compound	space group	method	hole mass (in the ab plane) [m_e]	hole mass (along c) [m_e]
MnFe2F6	P42/mnm	r²SCAN+U	13	49